Computed values

compound; space group; functional; result
Nb3S4; P-3m1, no. 164; r²SCAN+rVV10; "number of 4d electrons per niobium atom in filled states 4.3; Nb 4d-band center vs. EF (occupied states) -3.45 eV; number of 3p electrons per sulfur atom in filled states 4.3; S 3p-band center vs. EF (occupied states) -4.77 eV"
NaLiHgSe2; C2/m, no. 12; r²SCAN+rVV10; "number of 5d electrons per mercury atom in filled states 9.9; centre of gravity of the occupied Hg 5d states with respect to the top of the valence band -6.46 eV; number of 4p electrons per selenium atom in filled states 5.2; centre of gravity of the occupied Se 4p states with respect to the top of the valence band -1.76 eV"
La2RhIr; Amm2, no. 38; r²SCAN; "number of 5d electrons per iridium atom in filled states 8.1; Ir 5d-band center vs. EF (occupied states) -2.04 eV"
Ti5Rh4Cu; P4/mmm, no. 123; r²SCAN; "number of 3d electrons per titanium atom in filled states 2.8; Ti 3d-band center vs. EF (occupied states) -2.61 eV; number of 4d electrons per rhodium atom in filled states 8.3; Rh 4d-band center vs. EF (occupied states) -3.66 eV; number of 3d electrons per copper atom in filled states 9.6; Cu 3d-band center vs. EF (occupied states) -3.48 eV"
KTaH2Cl8; P-1; r²SCAN+rVV10; "number of 3p electrons per potassium atom in filled states 6.0; centre of gravity of the occupied K 3p states with respect to the top of the valence band -11.39 eV; number of 5d electrons per tantalum atom in filled states 3.2; number of 1s electrons per hydrogen atom in filled states 0.4; centre of gravity of the occupied H 1s states with respect to the top of the valence band -4.86 eV; number of 3p electrons per chlorine atom in filled states 5.4"
Ba3Zn2Bi4; C2/m; r²SCAN+rVV10; "number of 6p electrons per bismuth atom in filled states 4.4; Bi 6p-band center vs. EF (occupied states) -2.21 eV"
Ti4AuIn; Cmmm, no. 65; r²SCAN; "number of 5p electrons per indium atom in filled states 2.7; In 5p-band center vs. EF (occupied states) -3.04 eV"
Cu2TaS4; P-42m, no. 111; r²SCAN+rVV10; "number of 3d electrons per copper atom in filled states 9.6; Cu 3d-band center vs. EF (occupied states) -2.50 eV; number of 5d electrons per tantalum atom in filled states 3.8; number of 3p electrons per sulfur atom in filled states 4.6; S 3p-band center vs. EF (occupied states) -3.05 eV"
CsNiPS4; I4/mcm; r²SCAN+rVV10; "number of 5p electrons per cesium atom in filled states 6.0; centre of gravity of the occupied Cs 5p states with respect to the top of the valence band -8.15 eV; number of 3d electrons per nickel atom in filled states 8.8; centre of gravity of the occupied Ni 3d states with respect to the top of the valence band -1.10 eV; number of 3p electrons per phosphorus atom in filled states 2.8; number of 3p electrons per sulfur atom in filled states 4.6"
C30H25BBr3N6Tl; R3, no. 146; r²SCAN+rVV10; "number of 2p electrons per carbon atom in filled states 2.8; centre of gravity of the occupied C 2p states with respect to the top of the valence band -4.65 eV; number of 2p electrons per nitrogen atom in filled states 3.3; centre of gravity of the occupied N 2p states with respect to the top of the valence band -4.61 eV; number of 1s electrons per hydrogen atom in filled states 0.7; centre of gravity of the occupied H 1s states with respect to the top of the valence band -5.22 eV"
NiSnF6·6H2O; R-3; r²SCAN+U+rVV10; "number of 2p electrons per oxygen atom in filled states 5.1; centre of gravity of the occupied O 2p states with respect to the top of the valence band -3.83 eV; number of 1s electrons per hydrogen atom in filled states 0.3; centre of gravity of the occupied H 1s states with respect to the top of the valence band -7.00 eV; number of 2p electrons per fluorine atom in filled states 5.6; centre of gravity of the occupied F 2p states with respect to the top of the valence band -3.47 eV"
La2CeCuS5; Cmc2_1, no. 36; r²SCAN; "number of 3d electrons per copper atom in filled states 9.7; Cu 3d-band center vs. EF (occupied states) -2.55 eV; number of 3p electrons per sulfur atom in filled states 4.7; S 3p-band center vs. EF (occupied states) -3.49 eV"
Ra2BiI; R-3m, no. 166; r²SCAN+rVV10; "number of 6s electrons per bismuth atom in filled states 1.8; centre of gravity of the occupied Bi 6s states with respect to the top of the valence band -8.84 eV; number of 6p electrons per bismuth atom in filled states 5.0; centre of gravity of the occupied Bi 6p states with respect to the top of the valence band -0.41 eV; number of 5p electrons per iodine atom in filled states 5.8; centre of gravity of the occupied I 5p states with respect to the top of the valence band -3.78 eV"
YAg2Al2; I4/mmm, no. 139; r²SCAN; "number of 4d electrons per yttrium atom in filled states 2.0; Y 4d-band center vs. EF (occupied states) -1.96 eV; number of 4d electrons per silver atom in filled states 9.7; Ag 4d-band center vs. EF (occupied states) -5.70 eV; number of 3p electrons per aluminum atom in filled states 2.5; Al 3p-band center vs. EF (occupied states) -3.09 eV"
quartz-type aluminium arsenate; -; r²SCAN; "number of 2p electrons per oxygen atom in filled states 5.1; centre of gravity of the occupied O 2p states with respect to the top of the valence band -2.04 eV"
LaPdAl2; Cmcm, no. 63; r²SCAN; "number of 3p electrons per aluminum atom in filled states 2.1; Al 3p-band center vs. EF (occupied states) -2.26 eV"
Zr3Mn8Si; Cm, no. 8; r²SCAN; "number of 4d electrons per zirconium atom in filled states 3.3; Zr 4d-band center vs. EF (occupied states) -1.97 eV; number of 3d electrons per manganese atom in filled states 5.7; Mn 3d-band center vs. EF (occupied states) -2.85 eV; number of 3p electrons per silicon atom in filled states 3.2; Si 3p-band center vs. EF (occupied states) -3.56 eV"
silver(I) telluride; P-3m1, no. 164; r²SCAN+rVV10; "number of 4d electrons per silver atom in filled states 9.9; centre of gravity of the occupied Ag 4d states with respect to the top of the valence band -4.70 eV; number of 5s electrons per tellurium atom in filled states 1.9; centre of gravity of the occupied Te 5s states with respect to the top of the valence band -11.49 eV; number of 5p electrons per tellurium atom in filled states 4.6; centre of gravity of the occupied Te 5p states with respect to the top of the valence band -2.95 eV"
Sr2ScPd4Ge3; P-4m2, no. 115; r²SCAN; "number of 3d electrons per scandium atom in filled states 1.8; Sc 3d-band center vs. EF (occupied states) -2.22 eV; number of 4d electrons per palladium atom in filled states 9.3; Pd 4d-band center vs. EF (occupied states) -3.53 eV; number of 4s electrons per germanium atom in filled states 1.5; Ge 4s-band center vs. EF (occupied states) -8.79 eV"
Ba8RhP3Br4; R-3m, no. 166; r²SCAN+rVV10; "number of 4p electrons per bromine atom in filled states 5.8; centre of gravity of the occupied Br 4p states with respect to the top of the valence band -4.13 eV"
Ag2MoCl6; P-1, no. 2; r²SCAN+U+rVV10; "number of 4d electrons per silver atom in filled states 9.9; centre of gravity of the occupied Ag 4d states with respect to the top of the valence band -1.86 eV; number of 4d electrons per molybdenum atom in filled states 4.4; number of 3p electrons per chlorine atom in filled states 5.4; centre of gravity of the occupied Cl 3p states with respect to the top of the valence band -2.90 eV"
K2PdH4; I4/mmm; r²SCAN; "number of 3p electrons per potassium atom in filled states 6.0; centre of gravity of the occupied K 3p states with respect to the top of the valence band -12.60 eV; number of 4d electrons per palladium atom in filled states 9.3; centre of gravity of the occupied Pd 4d states with respect to the top of the valence band -1.16 eV; number of 1s electrons per hydrogen atom in filled states 1.3; centre of gravity of the occupied H 1s states with respect to the top of the valence band -1.73 eV"
Tl2PuBr2Cl4; C2/m, no. 12; r²SCAN+U; "number of 6s electrons per thallium atom in filled states 2.0; centre of gravity of the occupied Tl 6s states with respect to the top of the valence band -2.96 eV; number of 6p electrons per thallium atom in filled states 0.6; number of 6d electrons per plutonium atom in filled states 2.3; number of 5f electrons per plutonium atom in filled states 4.9; centre of gravity of the occupied Pu 5f states with respect to the top of the valence band -1.64 eV"
Sr2Pd3AgSb4; P-4m2, no. 115; r²SCAN; "number of 5p electrons per antimony atom in filled states 3.8; Sb 5p-band center vs. EF (occupied states) -3.14 eV"